PuNaKBr6 (P-31c) by r²SCAN+rVV10 → in-plane (ab) electron effective mass 25 m_e